{"formula": "Ba2ZnO3", "sg": "Immm", "xc": "DFT-LDA", "unit-cell volume [Å³]": 200.6, "number of formula units Z": 2}
{"formula": "YAlO3", "sg": "R-3c, no. 167", "xc": "MS2", "unit-cell volume (hexagonal axes, 30 atoms) [Å³]": 301.6}
{"formula": "Zn5S2Se2Te", "sg": "I-4m2, no. 119", "xc": "HSE06 hybrid DFT", "unit-cell volume [Å³]": 458.0, "number of formula units Z": 2, "volume per atom [Å³]": 22.90}
{"formula": "La2Ni4In3", "sg": "Cmce, no. 64", "xc": "r2SCAN meta-GGA", "unit-cell volume (Z = 4) [Å³]": 692.6}
{"formula": "RbCsMgBr3Cl", "sg": "Imm2, no. 44", "xc": "r2SCAN meta-GGA", "unit-cell volume [Å³]": 476.6, "number of atoms in the cell": 14}
{"formula": "Gd3As2Bi", "sg": "P-3m1, no. 164", "xc": "r2SCAN meta-GGA", "unit-cell volume (Z = 1) [Å³]": 165.7}
{"formula": "CsScF4", "sg": "P4/mmm, no. 123", "xc": "r2SCAN+rVV10", "unit-cell volume [Å³]": 109.2, "number of formula units Z": 1, "volume per atom [Å³]": 18.20}
{"formula": "V4WRu", "sg": "Cmmm, no. 65", "xc": "r2SCAN+D3(BJ)", "unit-cell volume (12 atoms) [Å³]": 160.5, "volume per atom [Å³]": 13.37}
{"formula": "WMoSiN", "sg": "Pmm2, no. 25", "xc": "DFT-LDA", "unit-cell volume (Z = 1) [Å³]": 49.88}
{"formula": "ZrTiN2I2", "sg": "Pmm2, no. 25", "xc": "r2SCAN+rVV10", "unit-cell volume (6 atoms) [Å³]": 135.6}
{"formula": "Ta2SnTiO8", "sg": "I-42m, no. 121", "xc": "GGA-PBE", "unit-cell volume [Å³]": 286.0, "number of formula units Z": 2}
{"formula": "Cd2MgS2Te", "sg": "P3m1, no. 156", "xc": "GGA-PBEsol", "unit-cell volume [Å³]": 162.2, "number of atoms in the cell": 6}
{"formula": "Na2CrZr2S6", "sg": "C2/m", "xc": "r2SCAN meta-GGA", "unit-cell volume [Å³]": 459.8, "number of formula units Z": 2}
{"formula": "KFeBr4", "sg": "P4/mmm, no. 123", "xc": "GGA-PBEsol", "unit-cell volume [Å³]": 202.5, "number of formula units Z": 1, "volume per atom [Å³]": 33.74}
{"formula": "Si3O4F4", "sg": "C2", "xc": "r2SCAN meta-GGA", "unit-cell volume (Z = 2) [Å³]": 333.1}
{"formula": "In2NI", "sg": "P-6m2", "xc": "rVV10", "unit-cell volume (Z = 2) [Å³]": 231.7, "volume per atom [Å³]": 28.96}
{"formula": "HfPbGe2O8", "sg": "Cmmm, no. 65", "xc": "PET-OMAD-S (machine-learned potential)", "unit-cell volume (Z = 2) [Å³]": 271.5, "volume per atom [Å³]": 11.31}
{"formula": "SiC", "sg": "Cm, no. 8", "xc": "PET-OMAD-S (machine-learned potential)", "remark": "doubtful: it relaxed to a cell whose proportions differ from the given one's by over 8%", "unit-cell volume [Å³]": 173.4, "number of formula units Z": 8}
{"formula": "HfMo", "sg": "Pm-3m, no. 221", "xc": "GGA-PBE", "unit-cell volume [Å³]": 36.76, "number of atoms in the cell": 2, "volume per atom [Å³]": 18.38}
{"formula": "TmHfPd4Sn2", "sg": "R-3m", "xc": "GGA-PBE", "unit-cell volume (hexagonal axes) [Å³]": 448.3, "number of atoms in the cell": 24}
{"formula": "CsRb2Br3", "sg": "P-3m1, no. 164", "xc": "PET-MAD-S 1.6 (machine-learned potential)", "unit-cell volume [Å³]": 263.8, "number of atoms in the cell": 6}
{"formula": "C2H6ISb", "sg": "Pbca, no. 61", "xc": "HSE06+D3", "unit-cell volume (Z = 8) [Å³]": 1222}
{"formula": "chalcopyrite ZnSnAs2", "sg": "I-42d", "xc": "r2SCAN meta-GGA", "unit-cell volume (Z = 4) [Å³]": 404.5}
{"formula": "Y4Mg3Si2", "sg": "P2/m, no. 10", "xc": "r2SCAN meta-GGA", "unit-cell volume [Å³]": 224.1, "number of formula units Z": 1, "volume per atom [Å³]": 24.90}
{"formula": "CsRb2Au3P2", "sg": "R-3m, no. 166", "xc": "r2SCAN+rVV10", "unit-cell volume (hexagonal axes) [Å³]": 692.4, "number of atoms in the cell": 24}
{"formula": "Mg2Pt3As", "sg": "R-3m, no. 166", "xc": "GGA-PBEsol", "unit-cell volume (hexagonal axes) [Å³]": 298.8, "number of atoms in the cell": 18, "volume per atom [Å³]": 16.60}
{"formula": "ZrTiS3Se", "sg": "Cm, no. 8", "xc": "rev-vdW-DF2", "unit-cell volume (24 atoms) [Å³]": 512.4}
{"formula": "Th2Cu2Pb", "sg": "P4/mbm, no. 127", "xc": "r2SCAN meta-GGA", "unit-cell volume [Å³]": 233.8, "number of formula units Z": 2}
{"formula": "In2Ga3As4Sb", "sg": "Cm", "xc": "LC-ωPBE", "unit-cell volume [Å³]": 492.8, "number of formula units Z": 2, "volume per atom [Å³]": 24.64}
{"formula": "CoTaO4", "sg": "I4_1md, no. 109", "xc": "r2SCAN meta-GGA", "unit-cell volume [Å³]": 245.5, "number of formula units Z": 4, "volume per atom [Å³]": 10.23}
{"formula": "H3PO4", "sg": "P2_1/c, no. 14", "xc": "BEEF-vdW", "unit-cell volume (Z = 4) [Å³]": 351.4}
{"formula": "LaNiZn4", "sg": "P-6m2, no. 187", "xc": "r2SCAN meta-GGA", "unit-cell volume (Z = 1) [Å³]": 101.6, "volume per atom [Å³]": 16.94}